1. Sc3Ga4 in Immm: r2SCAN+rVV10 ΔH_f -0.65 eV/atom
2. Ti4Mn5Al in P4/mmm: r2SCAN ΔH_f -0.17 eV/atom
3. nickelous sulfate in Cmcm: MS2 ΔH_f -1.31 eV/atom; vs lab value: formation enthalpy -213 kcal/mol (298 K, dissociation pressure)
4. YHTeSe in Pm: rVV10 ΔH_f -0.94 eV/atom
5. barium metatantalate in Pbam: r2SCAN ΔH_f -3.28 eV/atom
6. Pr3GeO5(PO4) in P21/c: r2SCAN ΔH_f -3.13 eV/atom
7. LaInSn6 in P4/mmm: r2SCAN ΔH_f -0.18 eV/atom
8. Sc4PdPt2Ga in R-3m: HSE06 ΔH_f -1.14 eV/atom
9. GaAl2N3 in Cm: r2SCAN+rVV10 ΔH_f -1.35 eV/atom
10. silver thioaluminate in P3m1: PET-OMat-S (machine-learned potential) ΔH_f -0.69 eV/atom
11. BaOs2O6 in P-31m: optB86b-vdW ΔH_f -1.62 eV/atom
12. Ir2CoPdSi2 in P3m1: HSE06 (remark: doubtful: it includes the strain energy of another functional's geometry) ΔH_f -0.53 eV/atom
13. ZnSnSeTe in P3m1: r2SCAN+rVV10 ΔH_f -0.38 eV/atom
14. YVF5 in C2/c: r2SCAN+U ΔH_f -3.79 eV/atom
15. MgZnMnSiO6 in Cmce: r2SCAN+U ΔH_f -2.39 eV/atom
16. RbMnSb in P4/nmm: r2SCAN+rVV10 ΔH_f -0.52 eV/atom
17. Mg2GeSe4 in Pnma: PBE ΔH_f -0.84 eV/atom
18. Sn2Si4C5Ge in Pmm2: PET-OMat-S (machine-learned potential) ΔH_f 0.35 eV/atom
19. KAu5 in P6/mmm: PBEsol ΔH_f -0.18 eV/atom
20. LaPd4Ga2Al in R-3m: r2SCAN ΔH_f -0.80 eV/atom
21. BaMgGeS4 in Fdd2: r2SCAN+rVV10 ΔH_f -1.45 eV/atom
22. Ba2Pd5Ge4 in Cmce: r2SCAN ΔH_f -0.71 eV/atom
23. Sc2ZnC2 in I4/mmm: r2SCAN ΔH_f -0.40 eV/atom
24. FeCu5 in C2/m: r2SCAN ΔH_f 0.09 eV/atom